DFT results

With DFT (r2SCAN), we obtain for TlICl6 (space group R-3m) a unit cell volume (hexagonal axes) of 791.7 Å³ and a number of atoms in the cell of 24.
With TM, we obtain for LaEuPo2 (space group P4/mmm) a unit-cell volume of 141.6 Å³ and a number of formula units Z of 1.